DFT results

uzonite (tetraarsenic pentasulfide) by r2SCAN+rVV10 => unit-cell volume 452.7 Å³, number of formula units Z 2